According to r2SCAN+rVV10, Co2Au2Se5 in P21/m has a cell volume of 1442 Å³ and a number of formula units Z of 8.
At the r²SCAN level, hexagonal Sc<sub>2</sub>Al in P6<sub>3</sub>/mmc shows a cell volume of 127.7 Å³ and a number of atoms in the cell of 6.
According to B1WC, orthorhombic CuAlS<sub>2</sub> in Pmn2<sub>1</sub> has a unit-cell volume of 145.4 Å³ and a number of formula units Z of 2.
According to LDA, hexagonal Li<sub>6</sub>AsP in P-6m2 has a unit cell volume of 116.4 Å³, a number of formula units Z of 1 and a volume per atom of 14.55 Å³.
According to SevenNet-l3i5 (machine-learned potential), monoclinic Ta<sub>2</sub>WC<sub>3</sub> in C2/m has a volume of the unit cell (24 atoms) of 264.7 Å³ and a volume per atom of 11.03 Å³.
According to PET-OMat-S (machine-learned potential), tetragonal VMnP in P4/nmm has a unit cell volume of 73.39 Å³, a number of atoms in the cell of 6 and a volume per atom of 12.23 Å³.
At the r2SCAN+rVV10 level, monoclinic HgAu<sub>2</sub>SnSe<sub>3</sub>S in Cm shows a unit cell volume of 416.6 Å³ and a number of atoms in the cell of 16.
According to SevenNet-l3i5 (machine-learned potential), triclinic Mg<sub>3</sub>ZnCl<sub>8</sub> in P1 has a conventional cell volume of 388.1 Å³ and a number of formula units Z of 1.
According to r²SCAN, trigonal MgPd<sub>6</sub>Cu<sub>2</sub> in P-3m1 has a volume of the unit cell (Z = 1) of 128.9 Å³ and a volume per atom of 14.32 Å³.
According to GGA-PBE, orthorhombic W<sub>2</sub>CoB<sub>2</sub> in Immm has a cell volume V of 102.9 Å³ and a number of formula units Z of 2.
At the GGA-PBEsol level, monoclinic Ta<sub>2</sub>W<sub>3</sub>NbC<sub>6</sub> in Cm shows a unit cell volume of 259.2 Å³ and a number of atoms in the cell of 24.
According to LDA, 2H-CuGaO<sub>2</sub> has a unit cell volume (Z = 2) of 84.87 Å³.
At the r²SCAN level, monoclinic TiNb<sub>2</sub>SiGe<sub>5</sub> in C2 shows a cell volume of 283.4 Å³, a number of atoms in the cell of 18 and a volume per atom of 15.74 Å³.
At the GGA-PBEsol level, BaSrGa6Al2 in P4mm shows a unit-cell volume of 217.7 Å³, a number of atoms in the cell of 10 and a volume per atom of 21.77 Å³.
According to r²SCAN, rhombohedral Ni<sub>3</sub>Cu<sub>3</sub>Al<sub>2</sub> in R-3m has a unit cell volume (hexagonal axes) of 276.0 Å³ and a number of formula units Z of 3.
According to LDA, cubic RhCu<sub>7</sub> in Fm-3m has a cell volume V (Z = 4) of 363.6 Å³ and a volume per atom of 11.36 Å³.
According to LDA, monoclinic K<sub>4</sub>NaLiB<sub>2</sub>P<sub>4</sub> in Cm has a cell volume V of 572.4 Å³ and a number of formula units Z of 2.
At the r²SCAN level, tetragonal PrIrP in I4<sub>1</sub>md shows a unit cell volume (Z = 4) of 242.5 Å³.
According to r2SCAN+rVV10, YCoGaTe5 in P1 has a unit cell volume (Z = 8) of 1894 Å³ and a volume per atom of 29.60 Å³.
At the HSE06 level, alpha-B shows a unit cell volume (hexagonal axes, 36 atoms) of 257.5 Å³.
According to GGA-PBE, monoclinic AuSbS<sub>2</sub> in C2/m has a conventional cell volume (Z = 2) of 175.9 Å³ and a volume per atom of 21.99 Å³.
According to GGA-PBEsol, monoclinic Ti<sub>3</sub>TaNb<sub>2</sub>C<sub>6</sub> in P2/m has a cell volume of 125.6 Å³ and a number of atoms in the cell of 12.
According to r2SCAN+U, Cu9Mg8Fe3Sb4O27 in P1 has a cell volume of 593.6 Å³ and a number of formula units Z of 1.
According to r2SCAN+rVV10, triclinic C<sub>18</sub>H<sub>11</sub>BrCl<sub>2</sub>N<sub>2</sub>O in P-1 has a cell volume (70 atoms) of 795.9 Å³.